Calculations on Ir4P4TeSe3 [R3] with r2SCAN meta-GGA yield a cell volume V (hexagonal axes) of 614.3 Å³ and a number of atoms in the cell of 36.

With DFT (PBEsol), we obtain for Al4W2Mo3 [P-3m1] a cell volume V of 135.8 Å³ and a number of formula units Z of 1.

With r2SCAN meta-GGA, we obtain for Ba2Au4In3Ga [P-4m2] a cell volume V of 256.1 Å³ and a number of formula units Z of 1.

Calculations on Ti3Ru2Ir [P4/mmm] with N12 yield a cell volume V of 85.78 Å³ and a number of formula units Z of 1.

With HSE06+D3, we obtain for C20H46N2O2Zn2 [P-1] a cell volume V (Z = 1) of 588.1 Å³.

Calculations on Ca3In2O6 [I4/mmm] with DFT-LDA yield a cell volume V of 304.8 Å³ and a number of formula units Z of 2.

Calculations on HfZrTe2O8 [P2_1] with r²SCAN+D4 yield a cell volume V of 302.9 Å³ and a number of formula units Z of 2.

Calculations on TiTaWGa [F-43m] with HSE06 hybrid DFT yield a cell volume V of 258.5 Å³ and a number of atoms in the cell of 16.

Calculations on CaGaC3 [P6/mmm] with r2SCAN meta-GGA yield a cell volume V (10 atoms) of 139.0 Å³.

With SevenNet-l3i5 (machine-learned potential), we obtain for ZnPb4S2Se3 [I-4m2] a cell volume V (20 atoms) of 699.7 Å³ and a volume per atom of 34.99 Å³.

With r2SCAN meta-GGA, we obtain for Ni18AlO38 [R-3] a cell volume V (hexagonal axes, Z = 3) of 1734 Å³ and a volume per atom of 10.14 Å³.

Calculations on MnAs4 [C2/m] with r2SCAN meta-GGA yield a cell volume V of 212.6 Å³ and a number of atoms in the cell of 10.

Calculations on Cd2TeS [P3m1] with HSE06+D3 yield a cell volume V of 115.1 Å³ and a number of formula units Z of 1.

Calculations on SrLi2O2 [I4_1/amd] with HSE06 hybrid DFT yield a cell volume V of 270.9 Å³, a number of formula units Z of 4 and a volume per atom of 13.54 Å³.

Calculations on CuPt-ordered GaAlAs2 [R3m] with HSE06 hybrid DFT yield a cell volume V (hexagonal axes) of 275.2 Å³, a number of formula units Z of 3 and a volume per atom of 22.93 Å³.

Calculations on Ge3Sn5 [P-43m] with GFN1-xTB (tight binding) yield a cell volume V (8 atoms) of 236.8 Å³.